Computed values

crystal & space group & functional & result \\
\hline
GeSe$_2$ & P$\bar{3}$m1, trigonal & GGA-PBEsol & cell volume 67.66 Å³; number of atoms in the cell 3; volume per atom 22.55 Å³ \\
Cu$_2$InAlSe$_4$ & P$\bar{3}$m1, trigonal & PET-MAD-S 1.6 (machine-learned potential) & conventional cell volume 192.3 Å³; number of atoms in the cell 8 \\
MgZn$_3$S$_2$Te$_2$ & Amm2, orthorhombic & r²SCAN & unit cell volume 396.1 Å³; number of atoms in the cell 16 \\
NaTlSr3O4 & R-3m & r²SCAN+rVV10 & unit cell volume (hexagonal axes, Z = 6) 938.0 Å³; volume per atom 17.37 Å³ \\